DFT results

r²SCAN+rVV10 gives delafossite cuprous ferrite (space group R-3m) (temperature: 300) a four-phonon scattering rate of heat-carrying phonons normalized to their total rate at 300 K (Boltzmann equation, r2SCAN functional) of 13.3 % and a Λ50 at 300 K (phonon BTE, r2SCAN) of 77.5 nm.